Calculated properties

HSE06+D3 run on triclinic C36H30S6 [No. 2] finished: unit-cell volume = 780.6 Å³, number of formula units Z = 1
r²SCAN run on tetragonal ScZrTiRu3 [No. 99] finished: conventional cell volume = 96.12 Å³, number of atoms in the cell = 6
HSE06 run on MgLi2SnSSe3 [Cm] finished: cell volume V (16 atoms) = 394.3 Å³
r2SCAN+rVV10 run on monoclinic PbGe9 [No. 8] finished: volume of the conventional unit cell (Z = 2) = 482.8 Å³, volume per atom = 24.14 Å³
HSE06 run on cubic MgRh2Al [No. 225] finished: cell volume V = 219.0 Å³, number of atoms in the cell = 16
r²SCAN run on trigonal Ni3Zr4S8 [No. 156] finished: volume of the unit cell (Z = 1) = 271.8 Å³, volume per atom = 18.12 Å³
PET-MAD-S 1.6 (machine-learned potential) run on hexagonal ordered Hf0.5Ti0.5N [No. 187] finished: cell volume = 42.07 Å³, number of atoms in the cell = 4
r2SCAN+rVV10 run on rhombohedral CdSn2As2 [No. 166] finished: unit cell volume (hexagonal axes) = 363.6 Å³, number of formula units Z = 3
r²SCAN run on monoclinic Ca4H5(NH)(NH2) [No. 8] finished: unit cell volume (Z = 2) = 338.5 Å³
r2SCAN+rVV10 run on tetragonal SnGe6Si [No. 82] finished: unit cell volume = 376.6 Å³, number of formula units Z = 2
r²SCAN run on tetragonal ThSn2N [No. 129] finished: cell volume = 190.6 Å³, number of atoms in the cell = 8
optB88-vdW run on orthorhombic NbMoN2 [No. 25] finished: conventional cell volume = 42.68 Å³, number of formula units Z = 1
OFR2 run on rhombohedral Ni3S2 finished: unit-cell volume (hexagonal axes) = 195.0 Å³, number of atoms in the cell = 15
TM run on BaPdPO6 [P312] finished: cell volume V (Z = 1) = 121.8 Å³, volume per atom = 13.53 Å³
PBEsol run on LaAuZn2Ga [I4mm] finished: cell volume (10 atoms) = 196.6 Å³
MACE-MPA-0 (machine-learned potential) run on tetragonal La2Rh4CoBi3 [No. 115] finished: unit-cell volume (Z = 1) = 221.9 Å³
GFN1-xTB (tight binding) run on orthorhombic GeSi3 [No. 25] finished: unit-cell volume = 270.2 Å³, number of formula units Z = 3
r²SCAN run on Th2Zn [I4/mcm] finished: cell volume (12 atoms) = 322.7 Å³, volume per atom = 26.89 Å³
r2SCAN+D4 run on monoclinic Te4S2O13 [No. 6] finished: conventional cell volume = 288.2 Å³, number of atoms in the cell = 19
MACE-MPA-0 (machine-learned potential) run on orthorhombic Ca2PbO4 [No. 55] finished: volume of the conventional unit cell (14 atoms) = 200.3 Å³
BEEF-vdW run on orthorhombic Al5N2P3 [No. 44] finished: unit-cell volume = 320.9 Å³, number of atoms in the cell = 20
r2SCAN+rVV10 run on Sr2Pt [Fm-3m] finished: unit cell volume (12 atoms) = 390.1 Å³
PBE run on tetragonal Tm2FeCo3Ge4 [No. 115] finished: volume of the unit cell (10 atoms) = 156.4 Å³
PBEsol run on HfZrBSi [P4/mmm] finished: volume of the conventional unit cell = 65.81 Å³, number of formula units Z = 1, volume per atom = 16.45 Å³